{"compound": "monoclinic CsRbMnCl4", "space_group": "P21/m, no. 11", "method": "r2SCAN+U+rVV10", "largest local spin moment inside an integration sphere [μ_B]": 4.28}
{"compound": "tetragonal Ti4Nb3Bi", "space_group": "P4/mmm, no. 123", "method": "r2SCAN", "largest local spin moment inside an integration sphere [μ_B]": 0.88}
{"compound": "tetragonal Sc4CoNi3", "space_group": "P4/mmm, no. 123", "method": "r2SCAN", "largest local spin moment inside an integration sphere [μ_B]": 1.31}
{"compound": "orthorhombic NbFe2B", "space_group": "Cmcm, no. 63", "method": "r2SCAN", "largest local spin moment inside an integration sphere [μ_B]": 2.01, "min E(other magnetic orders) − min E(altermagnetic orders) [meV per magnetic atom]": -44}